- orthorhombic Ti3Pt5 in Fmmm: DFT (r2SCAN) net spin moment 0.00 μB/atom
- rhombohedral GeBiTe3 in R-3: r2SCAN+D3(BJ) calculated lowest direct bandgap 0.632 eV
- monoclinic Cu2TiTe3 in C2/m, Cu_i defect, at the allowed chemical potentials that minimize its formation energy: r2SCAN with HSE06 band edges defect formation energy of the +1 charge state for E_F at the valence band edge 0.40 eV, defect formation energy of the 0 charge state for E_F at the valence band edge 0.59 eV, defect formation energy of the -1 charge state for E_F at the valence band edge 1.22 eV
- orthorhombic InTaO4 in Pnc2: r2SCAN shifted to the HSE06 gap refractive index n_a at 589 nm 2.16, refractive index n_b at 589 nm 2.13, refractive index along the c axis at 589 nm 2.05
- triclinic LiCu15Ga16Te16S16 in P1: r2SCANh calculated E_g 1.67 eV
- orthorhombic Ti3N4 in Pnma: hybrid DFT (HSE06) atomic volume 9.8 Å³ per atom
- tetragonal CrSnSbO6 in P42nm: r2SCAN+U and HSE06 elastic stiffness constant C11 276 GPa, elastic stiffness constant C12 186 GPa, elastic stiffness constant C13 148 GPa, elastic stiffness constant C33 465 GPa, elastic stiffness constant C44 114 GPa, elastic stiffness constant C66 218 GPa
- monoclinic Ta2Co2SiGe in Pm: hybrid DFT (HSE06) calculated E_g 0.00 eV